Simulation summary

The H_i defect in orthorhombic SrAu2SnSe4 (space group I222, #23) was studied in r2SCAN+rVV10 with HSE06 band edges, where its E(+/−) - E_VBM equals 0.36 eV and its E_CBM - E(+/−) equals 0.95 eV.
The S_O defect in orthorhombic ZrP2O7 (zirconium pyrophosphate) (space group Pnnm, #58) (8h position, fractional coordinates 0.2, 0.93, 0.27) was studied in r2SCAN with HSE06 band edges (remark: further charges may be stable; The perfect crystal gains by a distortion that a defect or a carrier set off in another calculation, so it is probably unstable at 0 K, and these numbers are for the undistorted form), where its E(2+/+) - E_VBM equals 0.54 eV, its E_CBM - E(2+/+) equals 5.53 eV, its E(+/0) - E_VBM equals 1.48 eV and its E_CBM - E(+/0) equals 4.59 eV.
The Br_Se defect in triclinic As2Se3 (arsenic triselenide) (space group P-1, #2) (Wyck. 2i, x/a = 0.32, y/b = 0.78, z/c = 0.89) was studied in r2SCAN+rVV10 with HSE06 band edges, where its E(+/0) - E_VBM equals 0.83 eV, its E_CBM - E(+/0) equals 1.07 eV, its E(0/−) - E_VBM equals 1.10 eV and its E_CBM - E(0/−) equals 0.80 eV.
The Zr_Ho defect in orthorhombic CsHoZnTe3 (space group Cmcm, #63) was studied in HSE06 (remark: 4f levels left out), where its E(+/0) - E_VBM equals 1.14 eV, its E_CBM - E(+/0) equals 0.93 eV, its E(0/−) - E_VBM equals 1.99 eV and its E_CBM - E(0/−) equals 0.08 eV.
Within HSE06, the V_Li defect in monoclinic Li2O2 (lithium peroxide) (space group C2/m, #12) (remark: further charges may be stable) is found to have an E(0/−) - E_VBM of 1.11 eV and an E_CBM - E(0/−) of 3.79 eV.
The V_Be defect in orthorhombic CdBe2Se3 (space group Fdd2, #43) (at (0, 0, 0.5), Wyckoff 8a) was studied in HSE06 (remark: further charges may be stable), where its E(−/2−) - E_VBM equals 0.83 eV and its E_CBM - E(−/2−) equals 2.52 eV.
The Al_Zn defect in monoclinic Zn2Sn2As3N (space group C2, #5) was studied in HSE06 (remark: further charges may be stable), where its E(+/0) - E_VBM equals 0.28 eV and its E_CBM - E(+/0) equals 0.00 eV.
Within r2SCAN with HSE06 band edges, the F_O defect in clinopyroxene zinc metasilicate (space group C2/c, #15) (8f lattice site located at 0.12, 0.26, 0.13) is found to have an E(+/0) - E_VBM of 4.49 eV and an E_CBM - E(+/0) of 1.06 eV.
Within HSE06, F_O-Mo_In in bixbyite indium oxide (space group Ia-3, #206) is found to have an E(4+/3+) - E_VBM of 1.30 eV, an E_CBM - E(4+/3+) of 1.30 eV, an E(3+/2+) - E_VBM of 1.98 eV and an E_CBM - E(3+/2+) of 0.62 eV.
La_Al-Ti_Al in alpha-alumina (space group R-3c, #167) was studied in HSE06, where its E(0/−) - E_VBM equals 6.15 eV, its E_CBM - E(0/−) equals 1.96 eV, its E(−/2−) - E_VBM equals 8.02 eV and its E_CBM - E(−/2−) equals 0.09 eV.
The Sb_Ge defect in cubic NbRhGe (space group F-43m, #216) was studied in r2SCAN with HSE06 band edges (remark: further charges may be stable), where its E(+/0) - E_VBM equals 1.34 eV and its E_CBM - E(+/0) equals 0.00 eV.
The V_Te defect in monoclinic Ag2Ga2TeSe3 (space group C2, #5) was studied in HSE06, where its E(2+/0) - E_VBM equals 0.54 eV, its E_CBM - E(2+/0) equals 0.82 eV, its E(0/−) - E_VBM equals 0.97 eV, its E_CBM - E(0/−) equals 0.40 eV, its E(−/2−) - E_VBM equals 1.22 eV and its E_CBM - E(−/2−) equals 0.14 eV.
Within r2SCAN with HSE06 band edges, the Sn_In defect in orthorhombic Ra2In2O5 (space group Ima2, #46) (at (0, 0, 0.5), Wyckoff 4a) is found to have an E(+/0) - E_VBM of 1.87 eV and an E_CBM - E(+/0) of 0.01 eV.
The Mg_Al defect in monoclinic GaAl2P3 (space group Cc, #9) (at (0.5, 0.08, 0.5), Wyckoff 4a) was studied in r2SCAN with HSE06 band edges, where its E(0/−) - E_VBM equals 0.08 eV and its E_CBM - E(0/−) equals 2.21 eV.
Within HSE06, the Ni_Sn defect in orthorhombic Mg2SnGeN4 (space group Pmn21, #31) is found to have an E(+/0) - E_VBM of 0.18 eV, an E_CBM - E(+/0) of 2.55 eV, an E(0/−) - E_VBM of 0.94 eV, an E_CBM - E(0/−) of 1.79 eV, an E(−/2−) - E_VBM of 2.65 eV and an E_CBM - E(−/2−) of 0.09 eV.
The V_Al defect in YAM (YAM) (4e site (0.09, 0.68, 0.38)) was studied in HSE06 (remark: further charges may be stable), where its E(3+/2+) - E_VBM equals 0.81 eV, its E_CBM - E(3+/2+) equals 5.31 eV, its E(2+/+) - E_VBM equals 1.21 eV, its E_CBM - E(2+/+) equals 4.92 eV, its E(+/0) - E_VBM equals 1.85 eV and its E_CBM - E(+/0) equals 4.27 eV.